Simulation summary

Formula	Space group	Theory	Result
FeCo2Pt	Pmm2	EAM (force field)	cell volume (4 atoms) 46.42 Å³
ordered Al$_{0.5}$In$_{0.5}$ZrN$_2$	#65	PET-OMat-S (machine-learned potential)	unit-cell volume (16 atoms) 188.9 Å³; volume per atom 11.81 Å³
Au$_3$Ag	#25	DFT (r2SCAN)	unit cell volume (Z = 1) 70.00 Å³
Pu$_2$NCl$_3$	#72	DFT (r2SCAN)	unit cell volume (Z = 4) 549.8 Å³